Compound	Space group	Theory	Result
trigonal LaLi2NaP2	P-3m1, No. 164	vdW-DF2	cell volume (6 atoms) 120.8 Å³
monoclinic As4Ca2CeHf	P2/m, No. 10	r²SCAN	unit cell volume (Z = 1) 197.3 Å³; volume per atom 24.66 Å³
tetragonal CeCu4In2Y	P4/mmm, No. 123	PBEsol	cell volume V 143.3 Å³; number of formula units Z 1
rhombohedral niobium phosphide (NbP)	R3m, No. 160	PBEsol	cell volume (hexagonal axes, Z = 6) 188.8 Å³
open-framework silicon (Si24)	Cmcm, No. 63	PBE	unit cell volume 526.7 Å³; number of atoms in the cell 24
orthorhombic chromium(III) arsenate (CrAsO4)	Cmmm, No. 65	r2SCAN+U+rVV10	volume of the unit cell (12 atoms) 113.4 Å³
Li2CdGeSe2Te2	Fmm2	PET-OMAD-S+D3(BJ) (machine-learned potential)	unit-cell volume 819.3 Å³; number of formula units Z 4; volume per atom 25.60 Å³
cubic Cl12CsNa3Pb4	Im-3, No. 204	r2SCAN+rVV10	unit cell volume 1214 Å³; number of formula units Z 2
orthorhombic LiN4Ti3	Cmmm, No. 65	r²SCAN	unit cell volume 148.3 Å³; number of atoms in the cell 16
orthorhombic magnesium orthogermanate (Mg2GeO4)	Imma, No. 74	r²SCAN	unit-cell volume 289.0 Å³; number of atoms in the cell 28
Ta6AsP5	P-62m	PET-OMAD-S (machine-learned potential)	volume of the conventional unit cell (Z = 1) 188.2 Å³; volume per atom 15.68 Å³
rhombohedral Ag2Cl6IrK	R-3, No. 148	r2SCAN+rVV10	unit cell volume (hexagonal axes, Z = 3) 778.2 Å³
Mo2SSe3	Pmn21	r2SCAN+D3(BJ)	unit cell volume (12 atoms) 238.1 Å³
orthorhombic Ni2SeTeY7	Imm2, No. 44	HSE06	volume of the conventional unit cell 564.1 Å³; number of atoms in the cell 22
MoAs	P63/mmc	PBE	unit cell volume 65.76 Å³; number of formula units Z 2
rhombohedral Gd3Pd4	R-3, No. 148	r²SCAN	volume of the unit cell (hexagonal axes, Z = 6) 884.5 Å³
orthorhombic CoPtRhTi	Pmmm, No. 47	r²SCAN	unit cell volume (4 atoms) 55.04 Å³
monoclinic Cu3Mg2S6Zn	P2/m, No. 10	PBEsol	cell volume V (Z = 1) 187.3 Å³; volume per atom 15.61 Å³
V8SiGe3	P422	HSE06	cell volume 162.6 Å³; number of formula units Z 1
monoclinic Al3GaSb4	Cm, No. 8	PET-OMAD-S (machine-learned potential)	unit cell volume 463.6 Å³; number of formula units Z 2; volume per atom 28.98 Å³
IrO2	P42/mnm	SevenNet-l3i5 (machine-learned potential)	cell volume V 65.89 Å³; number of formula units Z 2
AuAlPCl	R3m	PBE+D3(BJ)	unit cell volume (hexagonal axes, Z = 3) 230.3 Å³; volume per atom 19.19 Å³
monoclinic NbO4Pd	P2/c, No. 13	r²SCAN	unit cell volume 279.6 Å³; number of formula units Z 4
monoclinic Au7InO4	C2/m, No. 12	MACE-MPA-0 (machine-learned potential)	conventional cell volume (24 atoms) 454.0 Å³
hexagonal Co3Sc2Si	P6_3/mmc, No. 194	r²SCAN	cell volume (Z = 2) 159.5 Å³
orthorhombic tungsten diphosphide	-	PET-OMAD-S (machine-learned potential)	unit cell volume (Z = 4) 174.2 Å³
BiSb3S2Te4	R3m	rVV10	cell volume (hexagonal axes, Z = 3) 935.7 Å³; volume per atom 31.19 Å³
triclinic C12H10Br2CdN2O4	P-1, No. 2	r2SCAN+D3(BJ)	volume of the unit cell 357.8 Å³; number of atoms in the cell 31
hexagonal diamond (carbon)	-	PBE+D3(BJ)	unit cell volume (4 atoms) 22.55 Å³; volume per atom 5.639 Å³
orthorhombic Fe2ScSi2	Pbcm, No. 57	PBEsol	unit cell volume (20 atoms) 254.4 Å³
trigonal CsF6KTe	P3, No. 143	r²SCAN	volume of the conventional unit cell (Z = 1) 180.1 Å³
tetragonal Ga3InTe4	I422, No. 97	MACE-MPA-0 (machine-learned potential)	unit cell volume 478.8 Å³; number of atoms in the cell 16